{"formula": "NbGe", "sg": "#198", "xc": "r2SCAN meta-GGA", "resistivity × mean free path (ρλ) [10⁻¹⁶ Ω m²]": 17.1, "best-axis resistivity scaling figure of merit ρ0 × λ [10⁻¹⁶ Ω m²]": 17.1, "worst-axis ρλ product [10⁻¹⁶ Ω m²]": 17.1, "current spin polarization (I_maj − I_min)/(I_maj + I_min) [%]": 0.00}
{"formula": "Cd3STe2", "sg": "#44", "case": "-2% biaxial strain in the (001) plane", "xc": "PET-OMAD-S+D3(BJ) (machine-learned potential)", "atomic volume [Å3/atom]": 29.3}
{"formula": "TlRe3Se4Cl2", "sg": "#2", "case": "Re vacancy defect (Vac_Re), site 2i at 0.28 0.42 0.02, in the growth that favours it most", "xc": "r2SCAN+rVV10 with HSE06 band edges", "midgap formation energy [eV]": 2.68}
{"formula": "CaPdP2O7", "sg": "#74", "case": "C replacing O (C_O), site 16j at 0.22 0.14 0.44, in the growth that favours it most", "xc": "r2SCAN with HSE06 band edges", "remark": "further charges may be stable", "midgap formation energy [eV]": 6.58}
{"formula": "C15 YNi2 (100) on top of cubic GaP (100)", "xc": "r2SCAN+rVV10", "shortest film–substrate distance [Å]": 2.15}
{"formula": "Sb4Te3", "sg": "R-3m", "case": "dilute Cu solute", "xc": "r2SCAN+rVV10", "remark": "it replaces Sb; with a chemical potential of 0.0 eV for the replaced atom", "E_sol relative to the pure solute element [eV]": 0.14}
{"formula": "gamma-copper(I) bromide", "case": "at 1 GPa", "xc": "DD-r2SCANH", "calculated Eg^dir [eV]": 1.787, "lab value": "CuBr (γ, cubic, F-43m) at ambient pressure: band gap 3.08 eV (direct, at low temperature)"}
{"formula": "Al5As3S3", "sg": "Pmm2", "case": "interstitial As, in the growth that favours it most", "xc": "r2SCAN with HSE06 band edges", "midgap formation energy [eV]": 2.32}
{"formula": "Sc2Se2S", "sg": "C2/m", "case": "at 600 K", "xc": "r2SCAN meta-GGA", "median phonon mean free path for heat conduction [nm]": 15, "median heat-carrier speed [km s⁻¹]": 2.6, "median lifetime of the phonons responsible for heat conduction [ps]": 5.7}
{"formula": "KTl3In2I6", "sg": "C2/m", "xc": "r2SCAN+rVV10", "E_hull [meV atom⁻¹]": 33, "cohesive energy [eV per atom]": 2.62, "mass density [g/cc]": 5.44, "DFT+SOC formation energy [eV per atom]": -0.735}
{"formula": "Sr3Zn2P4", "sg": "#12", "case": "holes", "xc": "r2SCAN+SOC", "remark": "The undoped crystal's own electrons and holes change the coefficient by 10 μV/K or more up to 10²⁰ per cm³ at 300 K, up to 10²⁰ at 600 K and up to 10²⁰ at 900 K, and the second set's often at heavier doping and lower temperature too. Those values, of which some even have their sign reversed, hang on the overlap, and on giving electrons and holes the same relaxation time. r2SCAN can close a real gap. HSE06 gives these bands a gap of 0.26 eV", "Seebeck coefficient at 600 K and a carrier concentration of 1e+18 cm⁻³ [uV/K]": -3, "Seebeck coefficient at 600 K and a carrier concentration of 1e+19 cm⁻³ [uV/K]": 1, "Seebeck coefficient at 600 K and a carrier concentration of 1e+20 cm⁻³ [uV/K]": 41, "Seebeck coefficient at 600 K and a carrier concentration of 1e+21 cm⁻³ [uV/K]": 26}
{"formula": "BaAgF4", "sg": "#140", "xc": "r2SCAN meta-GGA", "dE_g/dP [meV/GPa]": 4.5, "calculated ∂Eg/∂(ln V) [eV]": -0.25, "calculated slope of the minimum direct gap vs. ln(V/V0) [eV]": -0.31, "logarithmic volume derivative of the magnetic moment": 0.07, "incompressibility K [GPa]": 54.8}
{"formula": "BaGeS3", "sg": "#14", "xc": "r2SCAN+rVV10", "band center ε_3p − E_VBM of occupied S states [eV]": -1.75}
{"formula": "GeHF5", "sg": "#9", "xc": "r2SCAN+SOC", "r2SCAN Eg w/ SOC [eV]": 6.30}
{"formula": "Cu3AsS4", "sg": "P-43m", "xc": "PET-MAD-S 1.6 (machine-learned potential)", "frequency of the lowest Γ-point optical mode (negative values denote imaginary frequencies) [cm-1]": 84.28}
{"formula": "a-In0.8Mg0.2O1.4 on 1L-WSe2", "xc": "r2SCAN with hybrid band edges", "remark": "a learned potential made the glass; this method failed its lab check", "conduction band offset (In0.8Mg0.2O1.4 relative to WSe2) [eV]": -1.091, "valence band offset (WSe2 relative to In0.8Mg0.2O1.4) [eV]": 2.159}